Simulation summary

## Zr3Ir2PdZn2Al [Amm2]
r2SCAN results
interband contribution to ε2 at 3 eV: 13
interband contribution to ε2 at 5 eV: 10

## BaCu4Si2 [Cmmm]
r2SCAN results
interband contribution to ε2 at 0.5 eV: 36
interband contribution to ε2 at 0.75 eV: 19
interband contribution to ε2 at 1 eV: 14
interband contribution to ε2 at 1.25 eV: 10
interband contribution to ε2 at 1.5 eV: 11
interband contribution to ε2 at 2 eV: 14

## Y5NiIr4 [P4/mmm]
r2SCAN results
interband contribution to ε2 at 0.5 eV: 98
interband contribution to ε2 at 0.75 eV: 65
interband contribution to ε2 at 1 eV: 36
interband contribution to ε2 at 1.25 eV: 23
interband contribution to ε2 at 1.5 eV: 17
interband contribution to ε2 at 2 eV: 9.6

## Ba3In3Sn8 [Immm]
r2SCAN results
interband contribution to ε2 at 0.5 eV: 77
interband contribution to ε2 at 0.75 eV: 57
interband contribution to ε2 at 1 eV: 48
interband contribution to ε2 at 1.25 eV: 38
interband contribution to ε2 at 1.5 eV: 31
interband contribution to ε2 at 2 eV: 20

## β-cerium disulfide
r2SCAN results
interband contribution to ε2 at 0.5 eV: 0.94
interband contribution to ε2 at 0.75 eV: 0.87
interband contribution to ε2 at 1 eV: 1.9
interband contribution to ε2 at 1.25 eV: 0.59
interband contribution to ε2 at 1.5 eV: 0.63
interband contribution to ε2 at 2 eV: 0.97

## Zr5SnP2 [I4/mcm]
r2SCAN results
interband contribution to ε2 at 3 eV: 11
interband contribution to ε2 at 5 eV: 11

## SrPd2Sn2 [I4/mmm]
r2SCAN results
interband contribution to ε2 at 3 eV: 8.4
interband contribution to ε2 at 5 eV: 6.2

## Ca2Pd7GaP3 [I-4m2]
r2SCAN results
interband contribution to ε2 at 3 eV: 9.0
interband contribution to ε2 at 5 eV: 5.7

## YScAu4 [P4/mmm]
r2SCAN results
interband contribution to ε2 at 0.5 eV: 11
interband contribution to ε2 at 0.75 eV: 8.9
interband contribution to ε2 at 1 eV: 10
interband contribution to ε2 at 1.25 eV: 13
interband contribution to ε2 at 1.5 eV: 16
interband contribution to ε2 at 2 eV: 23

## ZrCuZn [P-62m]
r2SCAN results
interband contribution to ε2 at 0.5 eV: 45
interband contribution to ε2 at 0.75 eV: 29
interband contribution to ε2 at 1 eV: 24
interband contribution to ε2 at 1.25 eV: 28
interband contribution to ε2 at 1.5 eV: 34
interband contribution to ε2 at 2 eV: 28

## ZnIn4 [I4/m]
r2SCAN results
interband contribution to ε2 at 3 eV: 3.5
interband contribution to ε2 at 5 eV: 0.74

## RuCuGa2 [P4/mmm]
r2SCAN results
interband contribution to ε2 at 0.5 eV: 9.6
interband contribution to ε2 at 0.75 eV: 18
interband contribution to ε2 at 1 eV: 16
interband contribution to ε2 at 1.25 eV: 19
interband contribution to ε2 at 1.5 eV: 31
interband contribution to ε2 at 2 eV: 17

## YZrFe4 [F-43m]
r2SCAN results
interband contribution to ε2 at 0.5 eV: 38
interband contribution to ε2 at 0.75 eV: 44
interband contribution to ε2 at 1 eV: 48
interband contribution to ε2 at 1.25 eV: 35
interband contribution to ε2 at 1.5 eV: 31
interband contribution to ε2 at 2 eV: 26

## Pd12Sn3Te [P4/mmm]
r2SCAN results
interband contribution to ε2 at 0.5 eV: 36
interband contribution to ε2 at 0.75 eV: 36
interband contribution to ε2 at 1 eV: 52
interband contribution to ε2 at 1.25 eV: 50
interband contribution to ε2 at 1.5 eV: 42
interband contribution to ε2 at 2 eV: 33

## Pt2Au [I4/mmm]
r2SCAN results
interband contribution to ε2 at 0.5 eV: 97
interband contribution to ε2 at 0.75 eV: 69
interband contribution to ε2 at 1 eV: 53
interband contribution to ε2 at 1.25 eV: 39
interband contribution to ε2 at 1.5 eV: 29
interband contribution to ε2 at 2 eV: 19

## Ta2Ni9Zn [P4/mmm]
r2SCAN results
interband contribution to ε2 at 3 eV: 22
interband contribution to ε2 at 5 eV: 8.2